hexagonal Tb3CuSiS7 (#173) (temperature: 300 K) was studied in r2SCAN meta-GGA, where its κ_ph ∥ a equals 2.0 W/(m K), its lattice thermal conductivity κ_l in the b direction equals 2.0 W/(m K) and its lattice thermal conductivity along the c axis equals 2.6 W/(m K).